Computed values

In4PAsSb2 (Amm2)
functional: r2SCAN meta-GGA
unit-cell volume: 496.5 Å³
number of atoms in the cell: 16

monoclinic Gd₄Ga₂O₉ (#14)
functional: r2SCAN meta-GGA
unit-cell volume: 868.8 Å³
number of atoms in the cell: 60

Cd2B2O5 (P-1)
functional: GGA-PBEsol
unit-cell volume: 211.2 Å³
number of atoms in the cell: 18

monoclinic SrNbP₂O₈ (#12)
functional: r2SCAN+D3(BJ)-ATM
unit-cell volume (Z = 2): 322.6 Å³